Computed values

Q: What does HSE06 give for monoclinic Al3BN4 (space group Cm)?
A: The calculated band-gap energy is 5.31 eV.

Q: What does r²SCAN give for GeSi2As4 (space group I-42m)?
A: The centroid of the Ge-projected phonon DOS is 186 cm-1, the centroid of the Si-projected phonon DOS is 322 cm-1 and the centroid of the As-projected phonon DOS is 164 cm-1.

Task: estimate the r²SCAN result for ZrCu2Si2 (space group I4/mmm).
Answer: B0 155 GPa

Q: What does r2SCAN+rVV10 give for monoclinic CaCuSbTe3 (space group P21/m)?
A: The rate of change of the band gap with pressure is 77.7 meV/GPa, the calculated band gap volume deformation potential is -3.05 eV, the calculated direct-gap volume deformation potential aV is -3.29 eV and the hydrostatic bulk modulus is 39.3 GPa.

Task: estimate the r²SCAN result for trigonal SrLaIr2Ga2 (space group P-3m1).
Answer: Sr 4d PDOS at EF (states/eV/Sr atom) 0.39, La 5d PDOS at EF (states/eV/La atom) 0.63, La 4f PDOS at EF (states/eV/La atom) 0.068, Ir 5d PDOS at EF (states/eV/Ir atom) 0.41, Ga 4s PDOS at EF (states/eV/Ga atom) 0.047 and Ga 4p PDOS at EF (states/eV/Ga atom) 0.65

Task: estimate the r2SCAN+rVV10 with HSE06 band edges result for a vacant Zn site (Va_Zn) in rhombohedral ordered Mg0.5Zn0.5Se (space group R3m).
Answer: unpaired electron count at charge +2 0.00, unpaired electron count at charge -1 1 and unpaired electron count at charge -2 0.00

Q: What does r²SCAN give for tetragonal BaSeO4 (space group I41/a) (remark: without LO-TO splitting)?
A: The ω_max(Γ) is 872 cm-1.

Task: estimate the HSE06 result for monoclinic SrCuVSe3 (space group P21/m).
Answer: calculated band-gap energy 0.93 eV

Task: estimate the r2SCAN+DMFT at 600 K with a fixed double counting result for hexagonal Ni2Mo6N9 (space group P63/mcm) (double counting: fixed, bands: r2scan, kelvin: 600).
Answer: relative DMFT spectral weight of the magnetic ions at the poorer gap edge (taken as 0 for no gap or a gap set by a wide band) 0.00 %

Q: What does r2SCAN+U give for trigonal FeGa2F9 (space group P-3m1)?
A: The ΔHf is -2.80 eV/atom.

Task: estimate the HSE12+SOC result for monoclinic Ta5V3N6 (space group C2/m).
Answer: calculated band-gap energy 0.00 eV

Q: What does PBEsol give for tetragonal MnSn2 (space group P4/mmm) (remark: not the ground state; without LO-TO splitting)?
A: The ω_max(Γ) is 213 cm-1.

Task: estimate the r2SCAN+rVV10 result for orthorhombic La4Bi3As (space group Cmmm).
Answer: spectral reflectance R(λ) at 450 nm 40 %, spectral reflectance R(λ) at 550 nm 36 %, spectral reflectance R(λ) at 633 nm 34 % and spectral reflectance R(λ) at 650 nm 35 %

Q: What does MACE-MPA-0 (machine-learned potential) give for KMg4Bi3 (space group R-3m)?
A: The ΔHf is -0.31 eV/atom.

Q: What does PET-OMat-S (machine-learned potential) give for a neutral vacant Ga site (Va_Ga) (site 2 of 2) in tetragonal ordered In0.625Ga0.375Te (space group I4/mmm) (pure-element reservoirs, 32-atom supercell)?
A: The ΔEf is 0.32 eV.

Task: estimate the r2SCAN+rVV10 result for wurtzite LiBr.
Answer: electron band mass 0.42 m_0

Task: estimate the HSE06 + spin-orbit coupling result for holes in Ag2P2O5F2 (space group C2/c).
Answer: S at carrier concentration 1e+18 cm⁻³ and T = 300 K 715 μV/K, S at carrier concentration 1e+19 cm⁻³ and T = 300 K 516 μV/K, S at carrier concentration 1e+20 cm⁻³ and T = 300 K 319 μV/K and S at carrier concentration 1e+21 cm⁻³ and T = 300 K 132 μV/K

Task: estimate the r²SCAN result for tetragonal Sc4Co3Ga (space group P4/mmm).
Answer: unscreened Drude plasma frequency ħω_p 4.08 eV, minimum Drude plasma frequency over polarization directions 3.94 eV, lowest plasmon excitation energy 13.88 eV, solar absorptance at zero transmittance 50 %, luminous transmittance T_lum for a 10 nm thin film 30 % and spectral width of the hyperbolic regime 0.00 eV

Task: estimate the r2SCAN with HSE06 band edges result for a-HfO2 with a largely disordered AgMg metal gate, interfacial oxygen 7 nm⁻² (remark: a learned potential made the glass; doubtful).
Answer: φBp 4.233 eV

Task: estimate the r²SCAN result for orthorhombic CaLa2Au3 (space group Cmmm).
Answer: unscreened Drude plasma frequency ħω_p 4.66 eV, minimum Drude plasma frequency over polarization directions 3.94 eV, lowest plasmon excitation energy 11.19 eV, plasmonic FOM (−Re ε/Im ε) at 633 nm 0.54, solar absorptance at zero transmittance 36 % and luminous transmittance T_lum for a 10 nm thin film 42 %

Task: estimate the r2SCAN+rVV10 result for Ba5PdHf4O14 (space group P4/m).
Answer: mean atomic volume 14.7 Å^3/atom

Task: estimate the r2SCAN+rVV10 with HSE06 band edges result for P-3m1 AgScSe2(10-12) on I-42d CuBSe2(110).
Answer: VBO (film − the substrate) 0.14 eV and CBO (film − the substrate) -0.85 eV

Task: estimate the r2SCAN+rVV10 with HSE06 band edges result for a film of GaAs(110) on InGaP2(100) [zincblende (110)] (remark: not checked against measurements).
Answer: VBO (film − the substrate) 0.41 eV and CBO (film − the substrate) -0.07 eV
In the lab, the interface of GaAs with Ga0.5In0.5P shows a conduction band offset of 108 meV (Ga0.5In0.5P's edge is the higher, composition x about 0.5, internal photoemission). In the lab, the interface of In0.5Ga0.5P with GaAs shows a valence band offset of 0.24 eV (in size, capacitance profiling).

Q: What does r2SCAN+rVV10 give for BaCaCuTe3 (space group Cmcm)?
A: The Ba 5d PDOS at EF (states/eV/Ba atom) is 0.12, the Ca 3d PDOS at EF (states/eV/Ca atom) is 0.12, the Cu 3d PDOS at EF (states/eV/Cu atom) is 0.54, the Te 5s PDOS at EF (states/eV/Te atom) is 0.006 and the Te 5p PDOS at EF (states/eV/Te atom) is 0.77.

Task: estimate the r2SCAN+rVV10 result for the cubic Cs3TlI4(321) surface (space group Im-3m).
Answer: surface energy 0.22 J/m2

Task: estimate the PBEsol result for tetragonal Zr4RhCo3 (space group P4/mmm).
Answer: ΔHf -0.42 eV/atom

Q: What does PBEsol give for trigonal Au2Pt7 (space group P-31m)?
A: The mean atomic volume is 15.4 Å^3/atom.

Task: estimate the r²SCAN result for tetragonal SrMg2In2 (space group I4/mmm).
Answer: unscreened Drude plasma frequency ħω_p 4.90 eV, lowest plasmon excitation energy 10.84 eV, plasmonic FOM (−Re ε/Im ε) at 633 nm 0.60, solar absorptance at zero transmittance 41 %, luminous transmittance T_lum for a 10 nm thin film 30 % and spectral width of the hyperbolic regime 0.00 eV

Q: What does r²SCAN give for tetragonal LaY2Sc2 (space group P4/mbm)?
A: The number of electrons in occupied 5d states per La atom is 2.3, the barycentre of the filled part of the La 5d band referenced to the Fermi energy is -1.09 eV, the number of electrons in occupied 4f states per La atom is 0.1, the barycentre of the filled part of the La 4f band referenced to the Fermi energy is -0.56 eV, the number of electrons in occupied 4d states per Y atom is 2.3 and the barycentre of the filled part of the Y 4d band referenced to the Fermi energy is -0.95 eV.

Task: estimate the r2SCAN+rVV10 result for monoclinic NaCa2BiCl8 (space group P2/m).
Answer: energy above hull (E_hull) 19 meV atom⁻¹, cohesive energy per atom 3.70 eV/atom, crystal density 3.00 g/cm3 and SOC-corrected formation energy -2.116 eV/atom

Task: estimate the r2SCAN+rVV10 result for monoclinic Rh2S2BrCl (space group Cm).
Answer: mh at 14° to [100] 1.0 m_0, mh* along b 1.8 m_0 and mh* (14° from c*) 3.8 m_0

Task: estimate the r2SCAN+rVV10 result for orthorhombic Cs3Br2F (space group Cmcm).
Answer: Vzz at the F nucleus 0.27 ×10²¹ V/m² and EFG asymmetry parameter η at the F site 0.20